First-principles data

Compound & Symmetry & Case & Functional & Remark & Result \\
\hline
MgTi$_2$C & R3m, rhombohedral & - & DFT-PBEsol & - & E$_f$ -0.51 eV per atom \\
Y$_3$Au$_2$In$_3$ & P$\bar{6}$2m, hexagonal & - & DFT-r2SCAN & - & nearest-neighbour Y–Au distance 2.99 Å; nearest-neighbour Au–In distance 3.05 Å \\
D03 Fe$_3$Ga & - & - & r²SCAN+DMFT at 600 K with a fixed double counting, paramagnetic & - & band gap of the paramagnetic state from DMFT 0.0 eV; largest equal-time local moment ⟨m_z²⟩^(1/2) from dynamical mean-field theory (DMFT) 2.62 μ_B; max. long-lived local moment m$_z$ (DMFT, PM phase) 2.32 μ_B \\
Y3CoGa & C2/m & - & DFT-r2SCAN & - & magnetization M 0.00 Bohr magnetons per atom \\
Ag$_2$BeSnTe$_4$ & I$\bar{4}$2m, tetragonal & - & r²SCAN+rVV10 & - & vibrational Helmholtz energy A$_{vib}$ at 50 K 24 meV per atom; vibrational Helmholtz energy A$_{vib}$ at 100 K 16 meV per atom; vibrational Helmholtz energy A$_{vib}$ at 200 K -12 meV per atom; vibrational Helmholtz energy A$_{vib}$ at 298 K -51 meV per atom; vibrational Helmholtz energy A$_{vib}$ at 600 K -215 meV per atom; vibrational Helmholtz energy A$_{vib}$ at 1000 K -492 meV per atom \\
Na$_2$ZrF$_6$ & P$\bar{3}$1m, trigonal & - & DFT-r2SCAN & - & E$_f$ -3.63 eV per atom \\
Y$_3$RhIr$_2$ & P4/mmm, tetragonal & - & DFT-r2SCAN & - & orbital-resolved DOS at E$_F$ for Y 4d (eV⁻¹ per Y atom) 0.16; orbital-resolved DOS at E$_F$ for Rh 4d (eV⁻¹ per Rh atom) 0.28; orbital-resolved DOS at E$_F$ for Ir 5d (eV⁻¹ per Ir atom) 0.35 \\
BaInGe & P6$_3$/mmc, hexagonal & - & DFT-r2SCAN & - & N(E$_F$) 0.45 per eV per atom \\
NiB & Cmcm, orthorhombic & neutral vacancy on the B sublattice, periodic cell with 24 atoms & DFT-r2SCAN & - & electronic density of states near the Fermi level (within about 0.4 eV) 0.329 states/eV per atom \\
BaCaMgP$_2$ & Cmc2$_1$, orthorhombic & - & r²SCAN+rVV10 and r²SCAN & - & electron–LO-phonon coupling constant α$_e$ 1.01; polaronic binding energy of a conduction electron 33 meV; polaronic electron mass 0.46 m_e; dimensionless Fröhlich hole–phonon coupling constant 1.14; E$_{bind}$ of the hole polaron 38 meV; hole polaron effective mass 0.63 m_e \\
ScCuAl$_2$ & Cmcm, orthorhombic & - & DFT-r2SCAN & - & resistivity × MFP, worst axis 25.9 ×10⁻¹⁶ Ω m² \\
Ba$_2$FePtO$_6$ & R$\bar{3}$m, rhombohedral & - & r²SCAN+U & - & Pugh ratio (K/G) 2.60; longitudinal sound velocity v$_L$ 5.07 km/s; shear sound velocity 2.55 km/s; mean acoustic wave velocity 2.86 km/s; Θ$_D$ 356 K; minimum lattice contribution to the thermal conductivity 0.99 W m-1 K-1 \\
ordered Hf$_{0.5}$Zr$_{1.5}$CSb & P3m1, trigonal & - & DFT-r2SCAN & - & orbital-resolved DOS at E$_F$ for Hf 5d (eV⁻¹ per Hf atom) 0.51; orbital-resolved DOS at E$_F$ for Zr 4d (eV⁻¹ per Zr atom) 0.59; orbital-resolved DOS at E$_F$ for C 2p (eV⁻¹ per C atom) 0.097; orbital-resolved DOS at E$_F$ for Sb 5s (eV⁻¹ per Sb atom) 0.024; orbital-resolved DOS at E$_F$ for Sb 5p (eV⁻¹ per Sb atom) 0.57 \\
ilmenite CoMnO$_3$ & - & - & r²SCAN+U shifted to the HSE06 gap & - & calculated absorption onset energy minus bandgap 0.04 eV; direct optical absorption onset E$_{onset}$ at 10 μm⁻¹ 2.59 eV; absorption coefficient at 589 nm from direct transitions 0.00 per μm; photovoltaic efficiency limit of a 0.5 μm film from direct optical transitions 15.2 % \\
melt-quenched amorphous (SnO$_2$)$_{0.636}$(In$_2$O$_3$)$_{0.136}$(SiO$_2$)$_{0.136}$(WO$_3$)$_{0.091}$ & - & - & r²SCAN+rVV10 & a learned potential made the glass & density 6.13 g/cm3 \\
scheelite SrWO4 & I41/a & neutral W vacancy & DFT-r2SCAN & - & change in net spin moment caused by a single vacancy 0.00 μ_B \\